First-principles data

| Compound | Space group | Method | Calculated bandgap energy [eV] |
|---|---|---|---|
| Li₂CdHfF₈ (lithium cadmium hafnium fluoride) | I4̄ | HSE06 | 8.19 |